{"formula": "GaIn2P2As", "sg": "Cm", "case": "(0 1 0) surface, 4.1 Å film", "xc": "r²SCAN+D3(BJ)-ATM", "surface electron affinity [eV]": 3.52}
{"formula": "beta-lithium metatitanate", "sg": "C2/c", "case": "(1 0 1) surface, outermost layer Li2TiO3, subsurface Li2TiO3, from the bulk band edges", "xc": "HSE", "surface electron affinity [eV]": 2.31}
{"formula": "BiSbSe3", "sg": "Pnma", "case": "(0 0 1) surface, outermost layer Se, subsurface Sb, from the bulk band edges", "xc": "r²SCAN+rVV10", "surface electron affinity [eV]": 4.45}
{"formula": "AlGa3P2Sb2", "sg": "R3m", "case": "(11-20) surface, 8.2 Å film", "xc": "r²SCAN", "surface electron affinity [eV]": 3.97}
{"formula": "dilithium oxide", "sg": "Fm-3m", "case": "(1 1 0) surface, outermost layer a half layer of Li2O, subsurface Li2O, from the bulk band edges", "xc": "HSE", "surface electron affinity [eV]": -0.96}
{"formula": "AlY3O6", "sg": "R-3", "case": "(21-34) surface, outermost layer Y2O3, subsurface YO3, from the bulk band edges", "xc": "r²SCAN", "surface electron affinity [eV]": 0.11}
{"formula": "InZnCsP2", "sg": "C2/m", "case": "(0 1 0) surface, 8.3 Å film", "xc": "HSE", "surface electron affinity [eV]": 2.72}
{"formula": "beta-PtO2", "sg": "Pnnm", "case": "(110) surface, ending in O over O and 2 Pt, from the bulk band edges", "xc": "HSE", "surface electron affinity [eV]": 6.49}
{"formula": "rutile-type manganous fluoride", "case": "(1 0 1) surface, outermost layer F, subsurface Mn, from the bulk band edges", "xc": "r²SCAN+U", "surface electron affinity [eV]": 2.74}
{"formula": "PbAt2", "case": "sheet, two layers, parallel, At over Pb", "xc": "rev-vdW-DF2", "electron affinity [eV]": 4.13}
{"formula": "yttrium sesquioxide", "case": "(001)-oriented film, about 13 Å thick, with Gd for the outermost Y", "xc": "HSE", "electron affinity [eV]": 1.27}
{"formula": "trisilver phosphate", "sg": "C2/c", "case": "(1 0 -1) surface, outermost layer a half layer of Ag, subsurface O, from the bulk band edges", "xc": "HSE", "surface electron affinity [eV]": 4.01}
{"formula": "Zn2Be2MgS5", "sg": "R3m", "case": "(11-20) surface, 5.5 Å film", "xc": "HSE", "surface electron affinity [eV]": 3.23}
{"formula": "Gd2GeO5", "sg": "P21/c", "case": "(1 0 -1) surface, outermost layer O, subsurface O and O, from the bulk band edges", "xc": "r²SCAN", "surface electron affinity [eV]": 2.15}
{"formula": "Sb6STe8", "case": "neutral Te vacancy (site 2 of 3) in a sheet, 30-atom cell", "xc": "HLE17", "remark": "doubtful", "electron affinity [eV]": 5.40}
{"formula": "CuLaBaO3", "sg": "Cmcm", "case": "(0 1 0) surface, outermost layer Ba, subsurface CuO2, from the bulk band edges", "xc": "HSE", "surface electron affinity [eV]": -0.32}
{"formula": "MgNiO2", "sg": "I41/amd", "case": "(100) surface, ending in MgNiO2 over MgNiO2, from the bulk band edges", "xc": "r²SCAN+U", "surface electron affinity [eV]": 1.39}
{"formula": "Tl3PS4", "sg": "Pnma", "case": "(011) surface, ending in S over Tl, from the bulk band edges", "xc": "HSE", "surface electron affinity [eV]": 3.07}
{"formula": "Cu3Cr4P6O24", "sg": "P-1", "case": "(0 0 1) surface, outermost layer a half layer of O, subsurface Cr, from the bulk band edges", "xc": "r²SCAN+U", "surface electron affinity [eV]": 5.47}
{"formula": "SnBeAsP", "sg": "Cc", "case": "(0 0 1) surface, outermost layer a half layer of AsP, subsurface BeSn, from the bulk band edges", "xc": "HSE", "surface electron affinity [eV]": 4.11}
{"formula": "C12H22CaO14", "sg": "C2", "case": "(201) surface, ending in H (out of HO) over O, HO (out of H3O), H2C2, 2 H (out of H3O), HC2, O (out of HO) and O, from the bulk band edges", "xc": "HSE", "surface electron affinity [eV]": 1.85}
{"formula": "Zn2Si2AsP3", "sg": "C2", "case": "(1 1 -1) surface, outermost layer ZnSiAsP, subsurface ZnP, from the bulk band edges", "xc": "r²SCAN", "surface electron affinity [eV]": 3.97}
{"formula": "ordered Mg0.2Hg0.8S", "sg": "I-4m2", "case": "(1 0 0) surface, outermost layer MgHg4S5, subsurface MgHg4S5, from the bulk band edges", "xc": "HSE", "surface electron affinity [eV]": 5.31}
{"formula": "CuRbO2", "sg": "Cmcm", "case": "(1 0 0) surface, outermost layer CuRbO2, subsurface CuRbO2, from the bulk band edges", "xc": "HSE", "surface electron affinity [eV]": 2.28}
{"formula": "CuWO4", "sg": "P-1", "case": "(221) surface, ending in half a plane of O over half a plane of O and CuO, from the bulk band edges", "xc": "r²SCAN", "surface electron affinity [eV]": 5.89}
{"formula": "AgKC2", "sg": "P4/mmm", "case": "(1 1 0) surface, 14.9 Å film", "xc": "r²SCAN+rVV10", "surface electron affinity [eV]": 2.80}
{"formula": "AgNH3Br", "sg": "P21/m", "case": "(1 0 0) surface, outermost layer Br, subsurface 2 H, from the bulk band edges", "xc": "HSE", "surface electron affinity [eV]": 4.01}
{"formula": "HfMgY2O6", "sg": "P21/c", "case": "(0 1 0) surface, outermost layer a half layer of O, subsurface a half layer of O and YO, from the bulk band edges", "xc": "r²SCAN", "surface electron affinity [eV]": 2.03}
{"formula": "TiBa2S4", "sg": "P21/m", "case": "(1 0 -1) surface, outermost layer Ba, subsurface S, from the bulk band edges", "xc": "r²SCAN+rVV10", "surface electron affinity [eV]": 2.01}
{"formula": "Cd2GeSiAs4", "sg": "I-4", "case": "(0 0 1) surface, outermost layer a half layer of As, subsurface CdGe, from the bulk band edges", "xc": "HSE", "surface electron affinity [eV]": 4.31}
{"formula": "SrAs2O4", "sg": "C2", "case": "(1 0 0) surface, outermost layer 2 As, subsurface 2 O, from the bulk band edges", "xc": "r²SCAN+rVV10", "surface electron affinity [eV]": 1.97}
{"formula": "silicon(IV) oxide", "sg": "C2/m", "case": "(1 3 0) surface, outermost layer O, subsurface Si, from the bulk band edges", "xc": "r²SCAN", "surface electron affinity [eV]": 2.03, "lab value": "SiO2 (phase not stated): surface electron affinity 0.9 eV"}